Computed values

r2SCAN+rVV10 predicts that Y5Ga2Bi2 [Cmce] has a shear modulus of 35.1 GPa, a Young's modulus of 89.2 GPa, a Poisson ratio of 0.27, a density of 6.78 g/cm³, a hydrostatic bulk modulus of 64.7 GPa and a universal anisotropy index of 0.75.

r²SCAN gives G-phase Hf6Co7Al16 a highest mode slope of 4.5 cm-1/GPa, a highest mode Gruneisen parameter of 1.56, a least Gruneisen parameter of modes from 50 cm-1 of 0.8 and a bulk modulus of 143 GPa.

HSE06+SOC gives electrons as charge carriers in Li8PtO6 [R-3] a Seebeck coefficient at 600 K (doping 1e+18 per cm³) of -790 μV/K, a Seebeck coefficient at 600 K (doping 1e+19 per cm³) of -592 μV/K, a Seebeck coefficient at 600 K (doping 1e+20 per cm³) of -394 μV/K and a Seebeck coefficient at 600 K (doping 1e+21 per cm³) of -198 μV/K.

r2SCAN+rVV10 and r2SCAN gives AgZnInSe3 [Cm] an electron Frohlich coupling of 0.229, an electron polaron binding of 6.0 meV, an electron polaron mass of 0.082 m_e, a hole Frohlich coupling of 0.915, a hole polaron binding of 24 meV and a mean longitudinal polar phonon of 26 meV.

r2SCAN+rVV10 predicts that C12H8FeN10 [C2/m] has a vibrational free energy (50 K) of 182 meV/atom, a vibrational free energy (100 K) of 181 meV/atom, a vibrational free energy (200 K) of 174 meV/atom, a vibrational free energy (298 K) of 164 meV/atom, a vibrational free energy (600 K) of 111 meV/atom and a vibrational free energy (1000 K) of 0.0 meV/atom.

r²SCAN gives Ru63Rh [Fmm2] a volume of 13.5 Å³/atom.

r2SCAN+U gives FrMnF4·2H2O [C2/c] a hole mass (at 6° from the normal to the ab plane) of 6.8 m_e, a hole mass (at 6° from a) of 14 m_e and a hole mass (along b) of 17 m_e.

vdW-DF3-opt2 gives LiSb3O4Cl2 [Amm2] a volume of 16.5 Å³/atom.

r2SCAN+SOC gives Mn2Ru4GaGe [R-3m] an orbital moments (spins along a, Mn) of 0.032 μB.

r2SCAN+rVV10 predicts that HgZn3S4 [Pmn21] has a density of 5.26 g/cm³, an energy above competing phases of 18 meV/atom and a cohesive energy of 3.04 eV/atom.

r²SCAN predicts that CuTaS3 (102) [Pnma] (Cu-terminated, with S, S, S, Ta, Ta, S and Cu beneath) has an empty surface states below conduction bottom of 0.48 eV and a tensile surface stress averaged over directions of 0.2 N/m.

r2SCAN+rVV10 gives amorphous Ta0.79Ga0.21O2.29 (remark: a learned potential made the glass) a mean Born charge (Ga) of 3.38 e, a mean Born charge (O) of -2.38 e and a mean Born charge (Ta) of 6.00 e.

HSE03 predicts that LiSrAs [P6_3/mmc] has a computed smallest direct gap of 1.768 eV.

r²SCAN predicts that Sc3Rh2Pd [P4/mmm] has a shear modulus of 50.6 GPa, a Young's modulus of 135 GPa, a Poisson ratio of 0.34, a density of 7.28 g/cm³, a hydrostatic bulk modulus of 139 GPa and a universal anisotropy index of 0.15.

r²SCAN predicts that Ir-193 Mossbauer data on NaIr(SO4)2 [C2/m] has an isomer shift against Ir metal (Ir) of -2.84 mm/s.

r2SCAN+rVV10 predicts that CsRbTlCl3 [P2_1/m] has an energy above hull of 42 meV/atom, a cohesive energy of 3.22 eV/atom, a density of 4.07 g/cm³ and a formation energy with spin-orbit coupling of -1.876 eV/atom.